DFT results

1. RbSnSb [No. 160]: DFT-r2SCAN calculated VBM–CBM gap 0.55 eV
2. CuZrVS4 [No. 74]: DFT-HSE06 calculated minimum direct energy gap 0.31 eV
3. Na2Sr2Tl [No. 139]: DFT-r2SCAN plasma frequency 3.95 eV, root-mean-square Fermi velocity 6.29 ×10⁵ m/s, figure of merit ρ0λ 21.1 ×10⁻¹⁶ Ω m², minimum plasma frequency 3.84 eV, maximum Drude plasma frequency 4.00 eV, electrical resistivity times electron mean free path (ρ·λ) for transport along the best axis 20.7 ×10⁻¹⁶ Ω m²
4. aluminum phosphide (110) deposited on zinc germanium arsenide (110), fit 4: DFT-HSE06 (remark: this method missed its lab check) VBO (AlP relative to ZnGeAs2) -1.19 eV, CBO (AlP relative to ZnGeAs2) 0.03 eV
5. ScTeS [Cmcm]: DFT-HSE06 calculated Eg (with SOC) 0.00 eV
6. Er3AlC [No. 221]: DFT-r2SCAN CIELAB lightness L* 73, CIELAB a* 0.00, colour coordinate b* -6, CIELAB chroma C* 6
7. CaTiF6 [C2/m]: DFT-r2SCAN E_hull 0.0 meV atom⁻¹, E_coh 5.42 eV atom⁻¹, density ρ 2.47 g/cm3
8. Ni3Pb [No. 221]: DFT-PBEsol (remark: without LO-TO splitting) highest phonon wavenumber at q = 0 (without LO–TO splitting) 233 1/cm